According to DFT-r2SCAN, ordered Zr0.5Ti2.5Ru2 (P4/mmm) has a Zr 4d contribution to N(EF) in states per eV per Zr atom of 0.74, a Ti 3d contribution to N(EF) in states per eV per Ti atom of 0.43 and a Ru 4d contribution to N(EF) in states per eV per Ru atom of 0.12.
At the DFT-r2SCAN level, MgCoP (P4/nmm) shows a d ln M/d ln V of 2.58 and a B of 116 GPa.
According to MACE-MPA-0 (machine-learned potential), GaAs (P63/mmc) (on the lattice of AlAs) has a bulk modulus B of 100 GPa. When unstrained GaAs (phase not stated) is measured, the bulk modulus is 75.5 GPa (298 K, cubic, from single-crystal elastic constants).
According to r2SCAN+rVV10, ReO3F (P2/c) has a maximum phonon wavenumber of 1065 1/cm, a frequency of the uppermost LO branch as q → 0 of 1065 1/cm, a ⟨ωph⟩ of 408 1/cm, a Debye temperature θD from the average phonon frequency of 783 K, a largest gap in the phonon spectrum of 165 1/cm and a ZPE of 75.9 meV per atom.
According to DFT-r2SCAN, TaCdCu (P4/nmm) has a density of states within about 0.2 eV of the Fermi energy of 0.542 states/eV per atom.
According to r2SCAN+rVV10, Cs2ZnSnTe4 (Fddd) has a bulk modulus B of 14 GPa.
At the DFT-r2SCAN level, BiInTeO6 (P-31c) shows a first-order pressure coefficient of the electronic gap of 15.5 meV/GPa, a calculated bandgap volume deformation potential αV of -2.03 eV, a calculated direct-gap volume deformation potential aV of -1.63 eV and a B of 131 GPa.
At the DFT-r2SCAN level, NdCdTl (P63/mmc) shows a plasma energy of 3.53 eV, a root mean square (RMS) electron velocity on the Fermi surface of 5.10 ×10⁵ m/s, a product of resistivity and mean free path of 22.1 ×10⁻¹⁶ Ω m², a lowest Drude plasma frequency of 3.52 eV, a maximum plasma frequency of 3.54 eV and a resistivity scaling figure of merit ρλ for the best axis of 19.3 ×10⁻¹⁶ Ω m².
According to DFT-r2SCAN, Zr5Mn4Al (Pmmm) has a G of 52.6 GPa, a Young's modulus (Y) of 132 GPa, a negative ratio of transverse to axial strain of 0.26, a volumetric mass density of 6.17 g cm⁻³, a B of 90.4 GPa and a universal elastic anisotropy index of 0.59.
At the a test of r2SCAN+rVV10's magnetic order (no splitting calculated) level, Mn3TeCl10 (Pnn2) shows an average altermagnetic spin splitting (HSE06) of 0.000 eV.
At the r2SCAN+rVV10 level, C10H11CdNO8 (P-1) shows a G of 9.6 GPa, a Young's modulus (Y) of 25.6 GPa, a negative ratio of transverse to axial strain of 0.34, a volumetric mass density of 2.25 g cm⁻³, a B of 23.7 GPa and a universal elastic anisotropy index of 6.7.
At the DFT-r2SCAN level, LaFeS3 (Pnma) (remark: doubtful: it includes the strain energy of another functional's geometry) shows a heat of formation of -1.4 eV/atom.
According to HSE06 + spin-orbit coupling, hole carriers in triclinic RbNbO3 has a thermopower at room temperature for a doping level of 1e+18 cm⁻³ of 692 μV K⁻¹, a thermopower at room temperature for a doping level of 1e+19 cm⁻³ of 493 μV K⁻¹, a thermopower at room temperature for a doping level of 1e+20 cm⁻³ of 294 μV K⁻¹ and a thermopower at room temperature for a doping level of 1e+21 cm⁻³ of 89 μV K⁻¹.
According to DFT-r2SCAN, BaFe2GeN2 (P21/m) has a Ge 4p orbital occupancy per atom of 3.0, a normalized first moment of the occupied Ge 4p projected density of states about EF of -2.37 eV, a N 2p orbital occupancy per atom of 4.1 and a normalized first moment of the occupied N 2p projected density of states about EF of -4.00 eV.
According to PET-OMat-S (machine-learned potential), Co4P4SeS3 (R3) has a mean atomic volume of 14 Å³ per atom.
According to DFT-HSE06, BaCN2 (I4/mcm) has a calculated electronic band gap of 3.8 eV.
According to DFT-r2SCAN, CuSnF6 (P-1) has a maximum phonon wavenumber of 652 1/cm, a frequency of the uppermost LO branch as q → 0 of 652 1/cm, a ⟨ωph⟩ of 280 1/cm, a Debye temperature θD from the average phonon frequency of 538 K, a largest gap in the phonon spectrum of 19 1/cm and a ZPE of 52.2 meV per atom.
At the optB88-vdW level, Rb3NbO4 (I4/mmm) shows a wavenumber of the lowest-lying optical phonon at the Brillouin zone centre (negative if imaginary) of -584.5 1/cm.
At the DFT (LDA) level, LiCuIn2Te2Se2 (Fmm2) shows a maximum phonon frequency at Γ (simulation cell) of 388.7 1/cm and a formation energy referenced to the I-42m phases of LiCuIn2Te4 and LiCuIn2Se4 of 13.54 meV per atom.
According to DFT-r2SCAN, SrCa2V2O8 (R-3) (at 300 K) has a size of cubic forces relative to harmonic forces in per cent for classical thermal motion of 15, a four-phonon percentage of the total scattering rate of heat-carrying phonons of 28 and a percentage contribution of tunneling to thermal conductivity of 32.
At the DFT-HSE06 level, In4Al3P5As2 (R3m) (+1% uniaxial strain parallel to [11-20]) shows a lattice parameter c of 69.95 Å, a volumetric mass density of 4.149 g cm⁻³, an average nearest-neighbor distance ⟨dNN⟩ of 2.454 Å, a shortest As–neighbor distance in the first coordination shell of 2.443 Å, a maximum first-shell As–neighbour separation r_max of 2.640 Å and a mean transverse strain ε_trans of -0.266 %.
At the r2SCAN+rVV10 level, AlIrBr6 (C2) (at 300 K) shows an a-axis κph within one 100 nm crystallite of 4.1 W/m-K, a lattice contribution to the thermal conductivity along b within one grain of size 100 nm of 3.9 W/m-K and an intragrain lattice thermal conductivity along c for a grain size of 100 nm of 0.97 W/m-K.
At the DFT-HSE06 level, WSnO4 (Pnna) (shear strain of +4.5% between the [001] and [100] directions) shows a calculated lowest direct band-gap energy E_dir of 2.295 eV, a ΔE vs. the undeformed cell of 2.723 meV per atom and a shear stress τ of 1.415 GPa. As measured, unstrained WSnO4 (β (cubic), P213) has a band gap of 2.7 eV (direct, approximate).
According to DFT-r2SCAN, LaSc2Mg (Immm) has a d ln M/d ln V of 3.19 and a B of 39.6 GPa.